We ran r2SCAN meta-GGA on Heusler FeCo2Ge (space group Fm-3m) and found that its total spin moment is 6.0 μB/formula unit.
When orthorhombic FeNaO₂ (space group Pna2₁) is calculated with optB86b-vdW (remark: in its own antiferromagnetic order), the total spin moment is 0.00 μB/formula unit.